DFT results

AlGeTe3 in P-31m, holes; r²SCAN+SOC (remark: The undoped crystal's own electrons and holes change the coefficient by 10 μV/K or more up to 10¹⁸ per cm³ at 900 K, and the second set's often at heavier doping and lower temperature too. Those values hang on the gap, and on giving electrons and holes the same relaxation time. r2SCAN usually makes a gap too narrow. HSE06 gives these bands a gap of 1.39 eV); (PF/τ)_max (300 K, abs(S) ≥ 100 μV/K): 19 ×10¹⁰ W/(m K² s)
pirquitasite (Ag₂ZnSnS₄) in No. 82, holes; HSE06+SOC; (PF/τ)_max (300 K, abs(S) ≥ 100 μV/K): 10 ×10¹⁰ W/(m K² s)
c-Zr₃N₄ in No. 220, holes; r²SCAN+SOC (remark: The undoped crystal's own electrons and holes change the coefficient by 10 μV/K or more up to 10¹⁸ per cm³ at 900 K, and the second set's often at heavier doping and lower temperature too. Those values hang on the gap, and on giving electrons and holes the same relaxation time. r2SCAN usually makes a gap too narrow. HSE06 gives these bands a gap of 1.53 eV); (PF/τ)_max (300 K, abs(S) ≥ 100 μV/K): 10 ×10¹⁰ W/(m K² s)
Ba₂CaBi₂ in No. 36, negative charge carriers (e⁻); r²SCAN+SOC (remark: The undoped crystal's own electrons and holes change the coefficient by 10 μV/K or more up to 10¹⁸ per cm³ at 900 K, and the second set's often at heavier doping and lower temperature too. Those values hang on the gap, and on giving electrons and holes the same relaxation time. r2SCAN usually makes a gap too narrow); max. power factor/τ (T = 900 K): 20 ×10¹⁰ W/(m K² s)
In₂ZrBr₆ in No. 128, negative charge carriers (e⁻); r²SCAN+SOC; max. power factor/τ (T = 300 K): 9.5 ×10¹⁰ W/(m K² s); max. power factor/τ (T = 600 K): 19 ×10¹⁰ W/(m K² s); max. power factor/τ (T = 900 K): 22 ×10¹⁰ W/(m K² s)
Sr₄MgRe₂O₁₂ in No. 166, holes; HSE06+SOC; max. power factor/τ (T = 300 K): 25 ×10¹⁰ W/(m K² s); max. power factor/τ (T = 600 K): 37 ×10¹⁰ W/(m K² s); max. power factor/τ (T = 900 K): 41 ×10¹⁰ W/(m K² s)
C7H9N2NaO6 in P-1, electrons; r²SCAN+SOC (remark: The undoped crystal's own electrons and holes change the coefficient by 10 μV/K or more up to 10¹⁹ per cm³ at 900 K, and the second set's often at heavier doping and lower temperature too. Those values hang on the gap, and on giving electrons and holes the same relaxation time. r2SCAN usually makes a gap too narrow. HSE06 gives these bands a gap of 2.17 eV; The electrons are so heavy that they may hop rather than move in bands, which the calculation assumes); max. power factor/τ (T = 300 K): 1.3 ×10¹⁰ W/(m K² s); max. power factor/τ (T = 600 K): 1.7 ×10¹⁰ W/(m K² s); max. power factor/τ (T = 900 K): 2.2 ×10¹⁰ W/(m K² s)
YNbN2 in P63/mmc, holes; r²SCAN+SOC (remark: The undoped crystal's own electrons and holes change the coefficient by 10 μV/K or more up to 10¹⁸ per cm³ at 300 K, up to 10¹⁹ at 600 K and up to 10²⁰ at 900 K, and the second set's often at heavier doping and lower temperature too. Those values hang on the gap, and on giving electrons and holes the same relaxation time. r2SCAN usually makes a gap too narrow. HSE06 gives these bands a gap of 0.35 eV); max. power factor/τ (T = 300 K): 2.5 ×10¹⁰ W/(m K² s); max. power factor/τ (T = 600 K): 6.1 ×10¹⁰ W/(m K² s); max. power factor/τ (T = 900 K): 10 ×10¹⁰ W/(m K² s)
CaAu₂(SO₄)₄ in No. 12, holes; HSE06+SOC (remark: The holes are so heavy that they may hop rather than move in bands, which the calculation assumes); max. power factor/τ (T = 300 K): 4.6 ×10¹⁰ W/(m K² s); max. power factor/τ (T = 600 K): 4.2 ×10¹⁰ W/(m K² s); max. power factor/τ (T = 900 K): 3.9 ×10¹⁰ W/(m K² s)
LiSbS₂ in No. 15, holes; r²SCAN+SOC (remark: The undoped crystal's own electrons and holes change the coefficient by 10 μV/K or more up to 10¹⁸ per cm³ at 600 K and up to 10¹⁹ at 900 K, and the second set's often at heavier doping and lower temperature too. Those values hang on the gap, and on giving electrons and holes the same relaxation time. r2SCAN usually makes a gap too narrow. HSE06 gives these bands a gap of 0.92 eV); (PF/τ)_max (600 K, abs(S) ≥ 100 μV/K): 7.1 ×10¹⁰ W/(m K² s); (PF/τ)_max (900 K, abs(S) ≥ 100 μV/K): 15 ×10¹⁰ W/(m K² s)
InAl2As3 in Cc, electrons; r²SCAN+SOC; (PF/τ)_max (300 K, abs(S) ≥ 100 μV/K): 9.8 ×10¹⁰ W/(m K² s); (PF/τ)_max (600 K, abs(S) ≥ 100 μV/K): 41 ×10¹⁰ W/(m K² s)
Sr2SnSe3 in Immm, holes; r²SCAN+SOC; max. power factor/τ (T = 300 K): 43 ×10¹⁰ W/(m K² s); max. power factor/τ (T = 600 K): 72 ×10¹⁰ W/(m K² s); max. power factor/τ (T = 900 K): 82 ×10¹⁰ W/(m K² s)